Cu4FeS4 [I-42m, #121] (+3% strain along the [001] axis, no transverse cell relaxation) was studied in LDA, where its magnetic moment equals 0.44 μB per atom.